{"formula": "Li6MnV2O6", "sg": "P-3m1", "xc": "r2SCAN+U", "cell volume per atom [Å³/atom]": 8.9}
{"formula": "La2FeInO6", "sg": "P2_1/c", "xc": "r2SCAN+U", "avg. spin mag. moment per Fe (own + induced) [Bohr magnetons]": 5}
{"formula": "Ag3S2", "sg": "Fdd2", "xc": "r²SCAN", "ħω_p [eV]": 2.82, "√⟨v_F²⟩ [×10⁵ m/s]": 3.60, "product of resistivity and mean free path [×10⁻¹⁶ Ω m²]": 23.6, "ħω_p,min [eV]": 1.09, "maximum plasma frequency [eV]": 3.54, "resistivity × MFP along the best axis [×10⁻¹⁶ Ω m²]": 16.6}
{"formula": "VMo5", "sg": "Cmmm", "xc": "r²SCAN", "average net Bader charge per V atom [e]": 0.73, "average net Bader charge per Mo atom [e]": -0.15}
{"formula": "ScSbTe3", "sg": "P3m1", "case": "temperature: 300", "xc": "Boltzmann equation in PET-MAD, on a structure that the potential relaxed and DFT didn't", "MLIP-BTE fraction of phonon thermal conductivity arising from intermode tunneling at 300 K [%]": 3.08, "fractional four-phonon scattering rate Γ4/Γ_tot of heat-carrying phonons at 300 K from the Boltzmann transport equation (BTE) using an ML interatomic potential [%]": 7.1, "Λ50 at 300 K (phonon BTE, MLIP) [nm]": 36.8, "κ_lat (a axis, 300 K, MLIP-BTE) [W/(m·K)]": 3.04, "b-axis lattice thermal conductivity at 300 K (machine-learned interatomic potential, phonon BTE) [W/(m·K)]": 3.04, "lattice thermal conductivity κL in the c direction at 300 K from the phonon BTE with a machine learning interatomic potential [W/(m·K)]": 0.69}
{"formula": "V2GaN", "sg": "P6_3/mmc", "xc": "r²SCAN", "spectral reflectance R(λ) at 450 nm [%]": 49, "spectral reflectance R(λ) at 550 nm [%]": 51, "spectral reflectance R(λ) at 633 nm [%]": 51, "spectral reflectance R(λ) at 650 nm [%]": 52}
{"formula": "RaWF6", "sg": "C2/m", "xc": "HSE", "calculated band gap [eV]": 2.21}
{"formula": "Ga7AlSb8", "sg": "F-43m", "case": "silicon dopant on an aluminum site", "xc": "HSE", "(+1/0) CTL above the VBM [eV]": 0.93, "(+1/0) CTL below the CBM [eV]": 0.00}
{"formula": "Cs3Na3PbBr8", "sg": "R-3m", "xc": "HSE", "calculated band gap [eV]": 4.42}
{"formula": "Mn2CoZn", "sg": "P4mm", "xc": "r2SCAN + SOC", "spin magnetization [T]": 0.22}
{"formula": "LiMg2ReN4", "sg": "Pmn2_1", "case": "300 K", "xc": "r²SCAN", "lattice contribution to the thermal conductivity [W/(m·K)]": 16, "isotopically pure κph [W/(m·K)]": 16, "κph with boundary scattering for 100 nm grains [W/(m·K)]": 8.9, "thermal diffusivity due to phonons [mm²/s]": 6.8, "CV [MJ/(m³ K)]": 2.32, "anharmonic linewidth/frequency (heat-capacity-weighted, %)": 1.1}
{"formula": "Ra2TeS", "sg": "R-3m", "xc": "r²SCAN", "non-SOC r2SCAN band gap [eV]": 2.19}